Calculations on V₃Au₅ (space group Amm2) (lattice parameters set to V₃Ir₅ values) with DFT (r2SCAN) (remark: doubtful) yield an electronic DOS in a window of about ±0.2 eV centered on the Fermi energy of 0.635 states/eV per atom, a spin polarization around the Fermi energy of 31.77 % and a highest spin moment of any atom of 1.872 Bohr magnetons.
With r2SCAN+rVV10, we obtain for Rb₂NaHoCl₆ (space group I4/m) (remark: 4f levels left out) a computed E_g of 5.95 eV.